Within DFT (r2SCAN), AlMg2Zn3 (R-3m) (biaxial ε∥ = -1.6%, (0001) plane) is found to have a lattice strain perpendicular to the (0001) planes of 1.792 %. BaO6SSe (R3) (biaxial ε∥ = +1.6%, (0001) plane) was studied in HSE06+D3, where its lattice strain perpendicular to the (0001) planes equals -0.180 %. CaO6PPd (P312) (biaxial ε∥ = -2.4%, (0001) plane) was studied in DFT (r2SCAN), where its lattice strain perpendicular to the (0001) planes equals 2.413 %.